Task: estimate the band alignment in G0W0 (on r²SCAN's bands) result for the (0001) BiLiO3 surface (R-3, No. 148).
Answer: surface ionisation energy by G0W0 at the most stable face 8.29 eV and surface electron affinity by G0W0 5.35 eV

Task: estimate the band alignment in G0W0 (on r²SCAN's bands) result for the (100) GaSbO4 surface (I4_1md, No. 109).
Answer: surface ionisation energy by G0W0 at the most stable face 9.59 eV and surface electron affinity by G0W0 6.08 eV